Calculated properties

- K3LaEr2S6 (#12): r2SCAN+rVV10 distance to the next valence band 0.00 eV
- K2FeF5 (#12): r2SCAN+U and HSE06 electronic permittivity 2.15, ionic permittivity 5.08, refractive index 1.47, birefringence 0.017, reflectance below the gap 0.036, electronic polarisability 7.89 Å³ per formula unit
- SrIrPdGaSn (#129): r²SCAN electrons per atom (filled shells, Ir 5d) 8.2, band centre from the Fermi level (filled shells, Ir 5d) -2.30 eV, electrons per atom (filled shells, Pd 4d) 9.4, band centre from the Fermi level (filled shells, Pd 4d) -3.32 eV, electrons per atom (filled shells, Ga 4s) 1.3, band centre from the Fermi level (filled shells, Ga 4s) -6.80 eV
- Y2Ti3O7S2 (#36): r²SCAN electron self-trapping energy 0.07 eV, depth of the self-trapped electron's level 0.44 eV